MgAl2HfO6 [R3]; SevenNet-l3i5 (machine-learned potential); B0: 179 GPa
Co2Sb2O5 [P-1]; r²SCAN+U+rVV10; V/N: 15 Å^3/atom
Cs2Ag2SnTe4 [Fmm2]; r²SCAN+rVV10; formation energy: -0.6 eV atom⁻¹
CaP2O6 [Cc], point defect F(O), Wyckoff site 4a, (x, y, z) = (0.16, 0.22, 0.65), atomic chemical potentials minimizing the defect formation energy; r²SCAN with HSE06 band edges; defect formation energy at the valence band maximum (q = +1): -2.69 eV; defect formation energy at the valence band maximum (q = 0): 2.41 eV; defect formation energy at the valence band maximum (q = -1): 6.18 eV
Ag2ZnSiSe4 [I-4]; r2SCAN meta-GGA (remark: signs depend on the cell's orientation); frequency-doubling coefficient d14: 27.2 pm/V; frequency-doubling coefficient d31: -6.12 pm/V
Y6C3Se2S [C2/m], at 3 GPa; HSE06 hybrid DFT; calculated lowest direct bandgap: 0.727 eV
HgO [P3221]; DD-r²SCANH with spin-orbit coupling; difference between the lowest direct and fundamental band gaps (E_dir − Eg) in DD-r2SCANH: 0.19 eV
V6Cr5Fe [Immm]; r2SCAN meta-GGA; plasma frequency: 4.91 eV; r.m.s. Fermi speed: 3.96 ×10⁵ m/s; ρ0 × λ: 9.09 ×10⁻¹⁶ Ω m²; lowest Drude plasma frequency: 4.55 eV; max. plasma freq.: 5.43 eV; best-axis ρλ: 7.63 ×10⁻¹⁶ Ω m²
FeAl4 [C2/c]; r2SCAN meta-GGA; density: 3.20 g/cm^3
NbNiPt14 [P4/mmm]; r2SCAN meta-GGA; calculated band-gap energy: 0.0 eV
HgGeSe [P2_1/m]; r²SCAN+rVV10; V/N: 24 Å^3/atom
Cs2UO4 [I4/mmm], 300 K; r2SCAN meta-GGA; median group speed of heat-carrying modes in the direction of poorest heat conduction: 1.5 km/s; median lifetime of the phonons responsible for heat conduction along the hardest heat-flow direction: 8.9 ps
AgZn2WO6 [P1], at 300 K; r2SCAN meta-GGA; median free path of the heat carriers: 18 nm; median group velocity of heat-carrying phonons: 2.2 km/s; τ_median of heat-conducting phonons: 7.5 ps
Na9ScMo6O24 [R-3]; r²SCAN shifted to the HSE06 gap; absorption threshold for vertical transitions at α = 1 μm⁻¹: 5.74 eV; calculated onset energy in excess of the band gap Eg: 0.02 eV; absorption threshold for vertical transitions at α = 10 μm⁻¹: 5.83 eV; absorption coefficient at 589 nm from direct transitions: 0.00 per μm; ideal solar cell efficiency for a 0.5 μm thick absorber with direct absorption only: 0.0 %
CH10AlFN2O6P2 [Cmcm], point defect Cl(O), Wyckoff site 8g, x = 0.17, y = 0.61, z = 0.25; HSE06 hybrid DFT; ε(+/-) − Ev: 4.54 eV; Ec − ε(+/-): 2.80 eV
BaPd2SnSb [P4/nmm]; r2SCAN meta-GGA; imaginary dielectric function ε2 (interband only) at 3 eV: 7.6; imaginary dielectric function ε2 (interband only) at 5 eV: 6.5
ZrTaP [Pnma]; r2SCAN meta-GGA; plasma frequency: 3.26 eV; r.m.s. Fermi speed: 3.87 ×10⁵ m/s; ρ0 × λ: 19.5 ×10⁻¹⁶ Ω m²; lowest Drude plasma frequency: 2.95 eV; max. plasma freq.: 3.42 eV; best-axis ρλ: 17.2 ×10⁻¹⁶ Ω m²
CdGeN2 [Pna21]; r²SCAN+rVV10; calculated band-gap energy: 1.5 eV
RbBaPuO4 [I4mm]; r2SCAN meta-GGA; absolute local spin moment on Pu including SOC: 2.55 μ_B
Al0.6875In0.3125N/Ga0.875Al0.125N heterojunction, (0001) orientation, at the in-plane lattice constant of GaN; HSE06 + spin-orbit coupling; band offset CBM(Al0.125Ga0.875N) − CBM(In0.3125Al0.6875N): 0.364 eV; calculated bandgap of Ga0.875Al0.125N: 3.47 eV
BiPuCl6 [R-3]; r²SCAN+rVV10; splitting between the top valence band and the next same-spin band: 0.15 eV; separation of the valence-band edges of the two spin channels: 1.85 eV
Nb4V2Si5 [Ibam]; r2SCAN meta-GGA; unscreened Drude ħω_p: 2.65 eV; lowest principal unscreened plasma frequency: 2.00 eV; lowest bulk plasmon energy: 21.06 eV; solar-weighted absorptance of an optically thick sample: 44 %; T_vis of a 10 nm film: 23 %; hyperbolic window width: 0.00 eV
Sb2N5F11 (11-1) surface [C2/c]; r²SCAN+rVV10; E_surf: 0.1 J/m2
Ba2NdSbO6 [R-3], Sb vacancy, in the growth that favours it most; r²SCAN with HSE06 band edges (remark: further charges may be stable); defect formation energy at the valence band maximum (q = -3): 13.98 eV; defect formation energy at the valence band maximum (q = -5): 19.12 eV